InZnAgSe3 [Cm] was studied in r²SCAN, where its unit cell volume equals 314.1 Å³ and its number of formula units Z equals 2.
Within HSE, Ca2Sr3Ba3Na2B6N12 [P-1] is found to have a unit cell volume (28 atoms) of 446.0 Å³.
Within r²SCAN+D4, P2S16 [Cm] is found to have a unit cell volume (Z = 2) of 1044 Å³.
Within HISS, TiW2SiC4 [P3m1] is found to have a unit cell volume (8 atoms) of 95.80 Å³.
Within CAM-B3LYP, Ga2CuAuSe4 [I-4] is found to have a unit cell volume (Z = 2) of 378.2 Å³.
Zn4SrO5 [C2/m] was studied in r²SCAN, where its unit cell volume equals 229.5 Å³ and its number of formula units Z equals 2.
Within GGA-PBE, BiAlO3 [R3m] is found to have a unit cell volume (hexagonal axes) of 173.1 Å³ and a number of atoms in the cell of 15.
Within r²SCAN, ZrCu3O5 [P2_1/c] is found to have a unit cell volume of 797.0 Å³ and a number of formula units Z of 8.
TiCr5 [C2/m] was studied in WC, where its unit cell volume (12 atoms) equals 142.3 Å³.
fcc Ru was studied in AM05, where its unit cell volume (4 atoms) equals 53.33 Å³ and its volume per atom equals 13.33 Å³.
Within rVV10, PtSnS2Se2 [C2/m] is found to have a unit cell volume (12 atoms) of 285.5 Å³.
Within r²SCAN, Co3AgNb2 [R-3m] is found to have a unit cell volume (hexagonal axes, 18 atoms) of 245.7 Å³.
CsLuW2O8 [P-3m1] was studied in r²SCAN, where its unit cell volume (Z = 1) equals 252.4 Å³.
Within MACE-MPA-0 (machine-learned potential), CuGd2O4 [I4/mmm] is found to have a unit cell volume (Z = 2) of 182.2 Å³.
Within GGA-PBEsol, LaNi2Si2 [Fmmm] is found to have a unit cell volume (Z = 4) of 317.6 Å³.
Pt2SnTiS8 [P2/m] was studied in r²SCAN+rVV10, where its unit cell volume equals 241.1 Å³ and its number of formula units Z equals 1.